## Sr$_{3}$Al$_{2}$TiO$_{9}$ in P$\bar{3}$m1
DFT-r2SCAN results
width of hyperbolic range: 0.00 eV
mean interband ε2 from 800 to 2500 nm: 2.8

## Hf$_{2}$MoIn in P4/mmm
DFT-PBEsol results
elastic Debye temperature: 273.5 K

## Co$_{2}$Rh in Cm
DFT-r2SCAN results
shear modulus: 94.0 GPa
Young's modulus: 248 GPa
Poisson ratio: 0.32
density: 10.2 g/cm³
hydrostatic bulk modulus: 227 GPa
universal anisotropy index: 0.25

## NbPt$_{5}$Cu in P4/mmm
DFT-r2SCAN results
wavelength (dip in reflectance): 690 nm
reflectance (dip in reflectance): 53 %